First-principles data

We ran r2SCAN on CdHg4ZnTe6 (Cm) and found that its unit-cell volume (Z = 2) is 820.1 Å³.

We ran WC on chalcopyrite MgSiP2 (I-42d) and found that its unit-cell volume (Z = 4) is 335.5 Å³ and its volume per atom is 20.97 Å³.

When PbScAsBr2 (P-6m2) is calculated with r2SCAN+rVV10, the unit cell volume (5 atoms) is 191.0 Å³.

We ran r2SCAN+rVV10 on niobium gallium arsenide (Nb6GaAs) (Pm-3) and found that its volume of the unit cell is 135.2 Å³, its number of atoms in the cell is 8 and its volume per atom is 16.90 Å³.

We ran r2SCAN+U on Na3Dy4Cu24PtO32 (Cm) and found that its volume of the conventional unit cell is 1388 Å³ and its number of atoms in the cell is 128.

When nickel lead sulfide (Ni3Pb2S2) (R-3m) is calculated with r2SCAN+rVV10, the cell volume V (hexagonal axes, 21 atoms) is 365.6 Å³ and the volume per atom is 17.41 Å³.

We ran r2SCAN+rVV10 on Sn2GeSi (R3m) and found that its unit cell volume (hexagonal axes) is 666.6 Å³, its number of formula units Z is 6 and its volume per atom is 27.77 Å³.

When zirconium titanium nitride (ZrTiN2) (R-3m) is calculated with PET-OMat-S (machine-learned potential), the unit cell volume (hexagonal axes) is 130.8 Å³ and the number of formula units Z is 3.

We ran r2SCAN+D3(BJ)-ATM on NbRh2Zn intermetallic (I4/mmm) and found that its volume of the conventional unit cell (Z = 2) is 115.7 Å³.

When C6H18F2N2Pd (C2/m) is calculated with rVV10, the conventional cell volume (58 atoms) is 447.8 Å³.

When C4H8S2 (P-1) is calculated with r2SCAN+rVV10, the unit-cell volume is 137.5 Å³, the number of formula units Z is 1 and the volume per atom is 9.820 Å³.

We ran r2SCAN on Be9O6N2 (P6_3/mmc) and found that its unit cell volume (34 atoms) is 233.6 Å³ and its volume per atom is 6.870 Å³.

We ran r2SCAN on Y4IrPd3 intermetallic (P4/mmm) and found that its cell volume V (Z = 1) is 168.2 Å³.

When PtCoNi6 intermetallic (P4/mmm) is calculated with MACE-MPA-0 (machine-learned potential), the conventional cell volume is 92.92 Å³ and the number of atoms in the cell is 8.

When Mg2SnS2Te (P3m1) is calculated with PET-MAD-S 1.6 (machine-learned potential), the unit cell volume is 136.1 Å³, the number of formula units Z is 1 and the volume per atom is 22.68 Å³.

When AgIn intermetallic (P-6m2) is calculated with PBEsol, the unit-cell volume is 39.83 Å³ and the number of atoms in the cell is 2.

When indium antimonide (P4/mmm) is calculated with PBEsol, the unit cell volume is 56.10 Å³ and the number of atoms in the cell is 2.

When PbCu4SiS4Se2 (Cm) is calculated with PET-MAD-S 1.6 (machine-learned potential), the volume of the unit cell (24 atoms) is 488.3 Å³ and the volume per atom is 20.35 Å³.

We ran HSE06+D3(BJ) on CsTaOBrCl3 (P1) and found that its unit cell volume is 185.3 Å³ and its number of atoms in the cell is 7.

When calcium sulfide (R3m) is calculated with MS1, the volume of the conventional unit cell (hexagonal axes, Z = 6) is 287.3 Å³ and the volume per atom is 23.95 Å³.

When lanthanum palladium gallium arsenide (La2Pd4GaAs3) (P-4m2) is calculated with r2SCAN, the conventional cell volume is 195.1 Å³, the number of formula units Z is 1 and the volume per atom is 19.51 Å³.

We ran r2SCAN on calcium silver germanide (Ca2AgGe) (P4/mmm) and found that its conventional cell volume is 96.12 Å³ and its number of formula units Z is 1.

We ran PBEsol on Pt3FeNi4 intermetallic (Pmm2) and found that its unit cell volume (8 atoms) is 99.77 Å³.

When Ca4Bi2O (I4/mmm) is calculated with PBEsol, the unit cell volume (Z = 2) is 360.5 Å³ and the volume per atom is 25.75 Å³.